We ran DFT (PBEsol) on CrPd$_{14}$Te (space group P4/mmm) and found that its DOS near E$_{F}$ (about ±0.4 eV) is 1.240 states/eV per atom, its spin polarisation in the vicinity of the Fermi level is 17.74 % and its max. atomic spin moment m$_{s}$ is 2.949 Bohr magnetons.
When silicon incorporated on the platinum sublattice in PtIn$_{2}$ (space group Fm-3m) (25% Si-doped) is calculated with DFT (r2SCAN), the DOS near E$_{F}$ (about ±0.4 eV) is 0.287 states/eV per atom.
When lead incorporated on the bismuth sublattice in ZrPd$_{6}$Bi (space group P4/mmm) (1-in-4 replacement) is calculated with DFT (LDA), the DOS near E$_{F}$ (about ±0.4 eV) is 0.388 states/eV per atom.
We ran DFT (r2SCAN) on Nb substituting for Mo in ScHfMo4 (space group F-43m) (1 in 16) and found that its DOS near E$_{F}$ (about ±0.4 eV) is 0.844 states/eV per atom.
When VMoB2 (space group Pmc21) is calculated with r2SCAN+SOC, the DOS near E$_{F}$ (about ±0.4 eV) is 0.445 states/eV per atom and the excess enthalpy over a mechanical mixture of Pnma VB and Pnma MoB is -24.63 meV atom⁻¹.
When Co$_{2}$NbSi$_{2}$ (space group Fmmm) is calculated with hybrid DFT (HSE06), the DOS near E$_{F}$ (about ±0.4 eV) is 0.313 states/eV per atom and the highest phonon frequency at q = 0 for the cell used in the calculation is 561.3 cm⁻¹.
We ran DFT (PBEsol) on Mn8LiCo15Si8 (space group F-43m) and found that its DOS near E$_{F}$ (about ±0.4 eV) is 0.374 states/eV per atom, its spin polarisation in the vicinity of the Fermi level is 70.05 % and its max. atomic spin moment m$_{s}$ is 2.942 Bohr magnetons.
When germanium incorporated on the arsenic sublattice (site 1 of 2) in La$_{5}$As$_{4}$Sb (space group Immm) (1-in-12 replacement) is calculated with BEEF-vdW, the DOS near E$_{F}$ (about ±0.4 eV) is 0.375 states/eV per atom.
We ran DFT (PBEsol) on RuCoSi$_{4}$ (space group R-3m) (at a pressure of 5 GPa) and found that its DOS near E$_{F}$ (about ±0.4 eV) is 0.387 states/eV per atom.
We ran OFR2 on La3YIn4 (space group P4/mmm) and found that its DOS near E$_{F}$ (about ±0.4 eV) is 0.690 states/eV per atom.
We ran vdW-DF-cx on Y$_{4}$InS$_{2}$ (space group P2$_{1}$/m) and found that its DOS near E$_{F}$ (about ±0.4 eV) is 0.639 states/eV per atom.
When Ba4Pd8As4BiSb3 (space group Amm2) is calculated with MS-PBEl, the DOS near E$_{F}$ (about ±0.4 eV) is 0.414 states/eV per atom.